Simulation summary

Calculations on kappa-Ga₂O₃ (space group Pna2₁, orthorhombic) (at 600 K) with r²SCAN yield a frequency at which the normalised accumulated lattice thermal conductivity reaches 50% of 59 1/cm and a frequency at which the normalised accumulated lattice thermal conductivity reaches 90% of 259 1/cm.

With r²SCAN, we obtain for monoclinic double perovskite Sr₂InNbO₆ (at 300 K) a frequency at which the normalised accumulated lattice thermal conductivity reaches 50% of 63 1/cm and a frequency at which the normalised accumulated lattice thermal conductivity reaches 90% of 205 1/cm.

With r²SCAN, we obtain for YTiO3F (space group C2/m) (at 600 K) a frequency at which the normalised accumulated lattice thermal conductivity reaches 50% of 62 1/cm and a frequency at which the normalised accumulated lattice thermal conductivity reaches 90% of 399 1/cm.

With r2SCAN+rVV10, we obtain for CsScGeS₃ (space group P2₁/m, monoclinic) (at 300 K) a frequency at which the normalised accumulated lattice thermal conductivity reaches 50% of 48 1/cm and a frequency at which the normalised accumulated lattice thermal conductivity reaches 90% of 181 1/cm.